{"compound": "hcp Li", "space_group": "P63/mmc", "method": "MEAM (force field)", "cell volume (2 atoms) [Å³]": 42.52}